Computed values

YAu2Si2 (yttrium gold silicide) (space group I4/mmm); PBEsol + spin-orbit coupling; superconducting gap parameter Δ 0.025 meV; λ_L 48 nm; coherence length in the superconducting state 4700 nm; Sommerfeld constant γ including the electron-phonon factor (1 + λ) 4.4 mJ/(K² mol of formula units); density of states at the Fermi level for both spins 0.27 per eV per atom; intraband plasma frequency Ω_p 4.8 eV
Nb7Ru6B8 (niobium ruthenium boride) (space group P6/m); DFT (r2SCAN); superconducting gap parameter Δ 0.38 meV; relative width of the superconducting gap distribution 22 %; λ_L 95 nm; coherence length in the superconducting state 97 nm; Sommerfeld constant γ including the electron-phonon factor (1 + λ) 32 mJ/(K² mol of formula units); density of states at the Fermi level for both spins 0.42 per eV per atom
BaAl2 (space group Fd-3m); DFT (r2SCAN); superconducting gap parameter Δ 0.55 meV; relative width of the superconducting gap distribution 12 %; λ_L 52 nm; coherence length in the superconducting state 160 nm; Sommerfeld constant γ including the electron-phonon factor (1 + λ) 5.7 mJ/(K² mol of formula units); density of states at the Fermi level for both spins 0.49 per eV per atom
Zr4NiP (space group P4/mcc); DFT (r2SCAN); superconducting gap parameter Δ 0.37 meV; relative width of the superconducting gap distribution 50 %; λ_L 91 nm; coherence length in the superconducting state 92 nm; Sommerfeld constant γ including the electron-phonon factor (1 + λ) 18 mJ/(K² mol of formula units); density of states at the Fermi level for both spins 0.81 per eV per atom
intermetallic Mg2Ga5 (space group I4/mmm); DFT (r2SCAN); superconducting gap parameter Δ 0.021 meV; λ_L 47 nm; coherence length in the superconducting state 6400 nm; Sommerfeld constant γ including the electron-phonon factor (1 + λ) 4.7 mJ/(K² mol of formula units); density of states at the Fermi level for both spins 0.21 per eV per atom; intraband plasma frequency Ω_p 4.9 eV
YRuSi (yttrium ruthenium silicide) (space group Pnma); DFT (r2SCAN); superconducting gap parameter Δ 0.34 meV; relative width of the superconducting gap distribution 30 %; λ_L 83 nm; coherence length in the superconducting state 110 nm; Sommerfeld constant γ including the electron-phonon factor (1 + λ) 8.8 mJ/(K² mol of formula units); density of states at the Fermi level for both spins 0.80 per eV per atom
intermetallic Li2PdGa (space group F-43m); DFT (r2SCAN); superconducting gap parameter Δ 0.070 meV; λ_L 31 nm; coherence length in the superconducting state 2000 nm; Sommerfeld constant γ including the electron-phonon factor (1 + λ) 4.6 mJ/(K² mol of formula units); density of states at the Fermi level for both spins 0.34 per eV per atom; intraband plasma frequency Ω_p 7.6 eV